We ran r²SCAN on hafnium aluminum silicide (Hf₄AlSi) [I422] and found that its Hf 5d partial density of states at the Fermi level per eV per Hf atom is 0.73, its Al 3p partial density of states at the Fermi level per eV per Al atom is 0.32 and its Si 3p partial density of states at the Fermi level per eV per Si atom is 0.13.
When hafnium ruthenium iodide (HfRuI₆) [P3̄1m] is calculated with HLE16 (remark: doubtful), the ⟨ε_∞⟩ is 4.908 and the n_∞ (orientational average) is 2.215.
We ran r²SCAN on NaSr₃Mg₈ intermetallic [R3m] and found that its 400–700 nm absorption cross section per volume of a sphere in water in the small-particle limit is 32 μm²/μm³ and its 700–1350 nm absorption cross section per volume of a sphere in water in the small-particle limit is 3.4 μm²/μm³.
We ran r2SCAN+rVV10 on Y₈SbAs₃Te₄ [R3̄m] and found that its imaginary part of the interband dielectric function at 3 eV is 7.4 and its imaginary part of the interband dielectric function at 5 eV is 10.